DFT results

hexagonal Pt$_2$B(10$\bar{1}$0) contact to cubic ZnGa$_2$O$_4$(111)
functional: r²SCAN+rVV10 with HSE06 band edges
remark: this method failed a lab check: a barrier's change between two metals on one substrate
electron injection barrier: 1.04 eV
hole injection barrier: 3.38 eV

orthorhombic NiPd$_2$Co$_3$ [Imma]
functional: PET-OMat-S (machine-learned potential)
remark: doubtful: it relaxed to a cell whose proportions differ from the given one's by over 8%
modulus of rigidity (Hill average): 78.41 GPa
Young's modulus (Voigt–Reuss–Hill average): 204.6 GPa
ν (Hill average): 0.304
speed of sound (longitudinal, polycrystalline): 5.301 km/s
aggregate shear-wave velocity V$_S$: 2.812 km/s
Debye temperature Θ$_D$ from the average sound velocity: 403.0 K

MnRhPtGa [Pmmm]
functional: r²SCAN
intraband plasma frequency: 4.02 eV
v$_F$,rms: 5.60 ×10⁵ m/s
resistivity–mean free path product (ρλ): 18.1 ×10⁻¹⁶ Ω m²
minimum plasma frequency: 3.17 eV
Drude plasma energy (maximum over directions): 5.29 eV
resistivity scaling figure of merit ρλ for the best axis: 10.6 ×10⁻¹⁶ Ω m²

monoclinic NbMnLaCaO$_6$ [P2$_1$]
functional: HSE06
computed smallest valence-to-conduction band separation at the same k-point: 3.40 eV